Hf-Co compound Hf₂Co (I4/mcm) by r2SCAN meta-GGA -> magnetization M 0.00 μB per atom
covellite CuS (P63/mmc) by DFT (PBE) -> magnetization M 0.00 μB per atom
ordered CrTeBr₀.₅I₀.₅ (Pmm2), in the ferromagnetic phase by DFT-LDA -> magnetization M 1.02 μB per atom
potassium lithium ruthenium fluoride K₃Li₂RuF₉ (P3̄m1) by r2SCAN meta-GGA -> magnetization M 0.13 μB per atom
Ti3HCl5 (P31m) by rev-vdW-DF2 -> magnetization M 0.00 μB per atom
Mg2CdO3 (P-3m1) by r2SCAN meta-GGA -> magnetization M 0.00 μB per atom
molybdenum technetium oxide Mo₂TcO₈ (C2/m) by r2SCAN+U -> magnetization M 0.00 μB per atom
Pr-Mn-Ir compound Pr₂MnIr₂ (C2/m) by r2SCAN meta-GGA -> magnetization M 0.89 μB per atom
Hf-Fe-Ir compound Hf₃FeIr₂ (P4/mmm), biaxially strained by -2.4% in the (001) plane by DFT-LDA (remark: doubtful) -> magnetization M 0.10 μB per atom
Ce2Fe12P7 (P-6) by r2SCAN meta-GGA -> magnetization M 0.01 μB per atom
Sc-Ti-Pt compound Sc₂TiPt₃ (P4/mmm) by r2SCAN meta-GGA -> magnetization M 0.00 μB per atom
Np3O7F (Cmmm) by r2SCAN+U -> magnetization M 0.00 μB per atom
strontium cobalt oxide SrCo₃O₆ (C2/m) by r2SCAN+U -> magnetization M 0.00 μB per atom
cubic perovskite TlNiF₃ by HSE06 hybrid DFT -> magnetization M 0.00 μB per atom; vs lab value: TlNiF3 (6H, P63/mmc): saturation moment per atom = 0.084 μB (77 K)
BaGe₄O₉ (barium tetragermanate) (P321) by HSE06 hybrid DFT -> magnetization M 0.00 μB per atom
Rb₃AuO (rubidium auride oxide) (P6₃/mmc) by r2SCAN meta-GGA -> magnetization M 0.00 μB per atom